Simulation summary

Compound, Space group, System, Method, Remark, Result
diamond-cubic germanium, No. 227, "interstitial Au (Au_i) diffusion, q = +1", DFT (r2SCAN), -, migration barrier in all three dimensions 0.25 eV
MgHgSn2As4, No. 82, "substitutional La on the Hg site, in the growth that favours it most", r2SCAN+rVV10 with HSE06 band edges, further charges may be stable, defect formation energy of the +1 charge state for EF at the valence band edge 1.22 eV; defect formation energy of the 0 charge state for EF at the valence band edge 1.67 eV
Y2ZrRu, No. 44, -, DFT (r2SCAN), -, unscreened Drude ħω_p 3.54 eV; minimum Drude plasma frequency over polarization directions 3.26 eV; lowest bulk plasmon energy 9.08 eV; solar absorptance αs (opaque) 43 %; daylight transmittance of a 10 nm film 25 %; hyperbolic bandwidth 0.00 eV
a-Al-Hf-Mg-O (cation ratio Al:Hf:Mg = 46:32:22), -, -, r2SCAN+rVV10, a learned potential made the glass, density ρ 5.563 g/cm^3; E 140.197 GPa; mean cation coordination number 5.136; average bond distance 1.965 Å; ΔE_form -3.351 eV atom⁻¹
Pt2SnS6, C2/m, interstitial H, hybrid DFT (HSE06), -, donor level (+1/0) above Ev 1.30 eV; donor level (+1/0) below Ec 0.63 eV; acceptor level (0/−1) above Ev 1.36 eV; acceptor level (0/−1) below Ec 0.57 eV
Cs3B6H12Se4Br, P63mc, -, DFT (r2SCAN), signs depend on the cell's orientation, e15 coefficient 0.00 C/m²; e31 coefficient 0.00 C/m²; e33 coefficient 0.10 C/m²
amorphous Hf49La21Zr17Al13 oxynitride with 6% N, -, -, r2SCAN+rVV10, a learned potential made the glass, density ρ 7.31 g/cm^3
Cs3La2TbSe6, No. 12, -, hybrid DFT (HSE06), 4f levels left out, calculated bandgap 2.80 eV